First-principles data

## BaSrPd (space group P3m1)
r²SCAN+rVV10 results
V_zz at the Ba nucleus: -2.28 ×10²¹ V/m²
(V_xx − V_yy)/V_zz at the Ba site: 0.00
abs(C_Q) for Ba: 13.0 MHz
highest-frequency Ba NQR line: 6.51 MHz
V_zz at the Sr nucleus: 0.65 ×10²¹ V/m²
(V_xx − V_yy)/V_zz at the Sr site: 0.00

## intermetallic Li2Ni13Au5 (space group I-4), pair in the far arrangement
r2SCAN results
remark: doubtful
pairwise interaction energy ΔE_int (positive = repulsive): 0.078 eV

## intermetallic Cu3Al4 (space group R-3m), Sn_Al (next to 6 Al and 6 Cu), 2.78% Sn doping
vdW-DF-cx results
N(E) within ~0.4 eV of E_F: 0.326 states/eV per atom

## Ba2Ag7In (space group P-4m2)
r2SCAN results
n(Ba 5p) per atom summed over filled states: 6.0
E_F-referenced center of mass of the occupied Ba 5p partial DOS: -13.99 eV
n(Ag 4d) per atom summed over filled states: 9.9
E_F-referenced center of mass of the occupied Ag 4d partial DOS: -4.82 eV
n(In 5s) per atom summed over filled states: 1.6
E_F-referenced center of mass of the occupied In 5s partial DOS: -5.29 eV